DFT results

Task: estimate the Stillinger-Weber (force field) result for Zn₇SeTe₆ in R3m.
Answer: elastic tensor component C44 21.47 GPa, polycrystalline Poisson's ratio ν (Hill average) 0.325, aggregate compressional wave velocity VP 3.952 km/s, transverse wave speed cT in a polycrystalline solid 2.011 km/s and Debye temperature from elastic constants 222.2 K